Computed values

When orthorhombic TaMo2B4 [No. 71] is calculated with DFT (r2SCAN), the volume of the conventional unit cell (Z = 2) is 137.1 Å³.